First-principles data

- Si7P9H3 in P3: r²SCAN conventional cell volume (Z = 1) 434.3 Å³
- Al$_2$CeGa$_2$ in I4/mmm: GGA-PBE conventional cell volume 199.5 Å³, number of atoms in the cell 10
- SnS2 in I-42d: WC (remark: doubtful: it relaxed to a cell whose proportions differ from the given one's by over 8%) conventional cell volume (Z = 4) 329.2 Å³
- Ba2FeNbO6 in P4/mmm: GGA-PBEsol (remark: not the ground state) conventional cell volume (Z = 1) 130.3 Å³, volume per atom 13.03 Å³
- V5Al4 in I4/mmm: PET-OMat-S (machine-learned potential) conventional cell volume 258.0 Å³, number of formula units Z 2
- BaSrCu3O5 in Amm2: SevenNet-0 (machine-learned potential) conventional cell volume 291.0 Å³, number of atoms in the cell 20
- CaMgO$_5$Zn$_3$ in Imm2: DFT-LDA conventional cell volume (Z = 2) 245.1 Å³
- Na4CO4 in I-42m: GGA-PBE conventional cell volume (Z = 2) 267.7 Å³
- Ac$_2$IP in R$\bar{3}$m: DFT-LDA conventional cell volume (hexagonal axes, Z = 3) 387.7 Å³, volume per atom 32.31 Å³
- Al$_2$CaSe$_4$ in Cccm: MACE-MPA-0 (machine-learned potential) conventional cell volume (Z = 4) 730.9 Å³
- Pt$_2$Si$_3$ in P$\bar{6}$m2: r²SCAN conventional cell volume 86.65 Å³, number of atoms in the cell 5
- Nb$_3$V in Fm$\bar{3}$m: GGA-PBEsol conventional cell volume (16 atoms) 262.6 Å³